Simulation summary

ScAuZnIn in F-43m, No. 216 by DFT (r2SCAN) -> mean free path le of conduction electrons at 300 K 8.062 nm